Simulation summary

When PbZn3SSe3 [#25] is calculated with DFT-LDA, the volume of the conventional unit cell is 191.2 Å³, the number of formula units Z is 1 and the volume per atom is 23.90 Å³.